When Zn replacing In in silver indium selenide (AgInSe<sub>2</sub>) in R-3m (1/7 substitution) is calculated with sX-LDA, the density of states within about 0.4 eV of the Fermi level is 0.342 states/eV per atom.

When a neutral native Al interstitial in Ag-Al compound AgAl<sub>6</sub> in R-3m (28-site supercell) is calculated with HSE06, the density of states within about 0.4 eV of the Fermi level is 0.286 states/eV per atom.